Calculated properties

Within PBE+U, RbGd2CuSe4 (Cmcm) is found to have a unit cell volume of 880.3 Å³ and a number of formula units Z of 4. Within HSE06, InAl6Sb3As4 (C2/m) is found to have a unit cell volume (Z = 2) of 587.5 Å³. AlSb2Se2Cl4 (P-1) was studied in r2SCAN+rVV10, where its unit cell volume equals 2043 Å³ and its number of formula units Z equals 8. Within r2SCANh, CuBaSeF (P4/nmm) is found to have a unit cell volume of 163.4 Å³ and a number of formula units Z of 2. Within HSE06, SrHfV2O8 (strontium hafnium vanadium oxide) (C2/m) is found to have a unit cell volume of 372.6 Å³ and a number of atoms in the cell of 24. Within HSE12+SOC, AgCuIn4 (P4/mmm) is found to have a unit cell volume of 135.6 Å³, a number of formula units Z of 1 and a volume per atom of 22.61 Å³. Within PBEsol, Ti2TaMo3 intermetallic (Cmmm) is found to have a unit cell volume (Z = 2) of 188.1 Å³. 3C-SiC was studied in PBE+D3, where its unit cell volume (Z = 4) equals 83.65 Å³. Within PBE, LuCoC2 (lutetium cobalt carbide) (Amm2) is found to have a unit cell volume (Z = 2) of 91.76 Å³. Within rev-vdW-DF2, α-MoO3 (Pnma) is found to have a unit cell volume of 204.3 Å³ and a number of atoms in the cell of 16. SnHgGePAs (Pm) was studied in r²SCAN, where its unit cell volume equals 126.0 Å³, its number of atoms in the cell equals 5 and its volume per atom equals 25.19 Å³. Within PET-MAD-S 1.6+D3(BJ) (machine-learned potential), ReO3-type ScF3 is found to have a unit cell volume (4 atoms) of 65.15 Å³. Ca2Ag intermetallic (Pnma) was studied in PBEsol, where its unit cell volume (12 atoms) equals 381.8 Å³. Ca2In4Sn3 (C2/m) was studied in r²SCAN, where its unit cell volume (Z = 2) equals 484.7 Å³ and its volume per atom equals 26.93 Å³. Within PBE, LaScTaNbO8 (I-4) is found to have a unit cell volume (24 atoms) of 307.4 Å³. Li3Sc2Mg2B2 (lithium scandium magnesium boride) (P-6m2) was studied in r²SCAN, where its unit cell volume equals 164.2 Å³, its number of formula units Z equals 1 and its volume per atom equals 18.25 Å³. Pb2O3 (P21/c) was studied in r²SCAN, where its unit cell volume (20 atoms) equals 313.2 Å³. Within r²SCAN, Ba3HfNb2O9 (P4/mmm) is found to have a unit cell volume (15 atoms) of 209.9 Å³. Within r²SCAN, face-centered cubic Ru is found to have a unit cell volume of 54.25 Å³, a number of atoms in the cell of 4 and a volume per atom of 13.56 Å³. Within r²SCAN, Ta5Nb4 intermetallic (I4/mmm) is found to have a unit cell volume of 324.7 Å³, a number of formula units Z of 2 and a volume per atom of 18.04 Å³. Within rev-vdW-DF2, BS (Fmm2) is found to have a unit cell volume (16 atoms) of 220.0 Å³ and a volume per atom of 13.75 Å³. Pb8Ti7ReO24 (lead titanium rhenium oxide) (Pm-3m) was studied in HSE06, where its unit cell volume equals 486.0 Å³ and its number of formula units Z equals 1. Within revPBE+D3, KYTe2O6 (Pnma) is found to have a unit cell volume (40 atoms) of 693.2 Å³. Within LDA+SOC, LaLiSTe (P3m1) is found to have a unit cell volume (Z = 1) of 110.2 Å³ and a volume per atom of 27.55 Å³.